DFT-HSE06 predicts that orthorhombic antiperovskite Ca3SiO(010) surface [Pnma, orthorhombic] (a half-occupied layer of Ca termination above O, from the bulk band edges) (remark: The ionisation energy lies outside the usual range, so it may be wrong) has a valence band maximum below the vacuum level of 1.61 eV.
DFT-HSE06 predicts that YbNb(BO3)2 [R-3] has a largest sphere-integrated Nb moment magnitude of 0.80 μB and a largest sphere-integrated Yb moment magnitude of 0.55 μB.